[r²SCAN+rVV10] Cd2HgTe3 [Cc, No. 9]: electron effective mass at 11° from [101] = 0.062 m_0, conduction-band effective mass normal to that direction = 0.063 m_0